Calculated properties

Compound  Space group  Functional  Result
monoclinic LiPtI4  P2_1/c  r²SCAN+rVV10  unit cell volume 374.5 Å³; number of atoms in the cell 12
orthorhombic GeSb2S2Te2  Pmm2  DFT-PBEsol  unit cell volume 389.0 Å³; number of atoms in the cell 14; volume per atom 27.78 Å³
orthorhombic Rh3NiGa2  Cmmm  HISS  unit cell volume 157.2 Å³; number of formula units Z 2; volume per atom 13.10 Å³
tetragonal Li3ClF2  I4/mmm  DFT (r2SCAN)  unit cell volume (Z = 2) 136.7 Å³; volume per atom 11.39 Å³
Ni3N  P6322  DFT (r2SCAN)  unit cell volume 76.80 Å³; number of atoms in the cell 8
Cu2Sn3ZnO6  P4mm  r²SCAN+rVV10  unit cell volume 172.5 Å³; number of formula units Z 1
cubic Ba3BeS4  I-43m  hybrid DFT (HSE06)  unit cell volume (Z = 2) 413.8 Å³
In5As3Sb2  R3m  MACE-MPA-0+D3(BJ) (machine-learned potential)  unit cell volume (hexagonal axes) 933.9 Å³; number of formula units Z 3
rock-salt SnSe  Fm-3m  DFT (r2SCAN)  unit cell volume (8 atoms) 218.1 Å³
tetragonal Ta3W5Ni4  P4/mmm  DFT (r2SCAN)  unit cell volume (12 atoms) 175.1 Å³; volume per atom 14.59 Å³
trigonal BiGa3Al2N6  P3m1  PET-MAD-S 1.6 (machine-learned potential)  unit cell volume (12 atoms) 147.6 Å³
tetragonal BaRuIrSi2  I-4m2  DFT (r2SCAN)  unit cell volume 203.7 Å³; number of formula units Z 2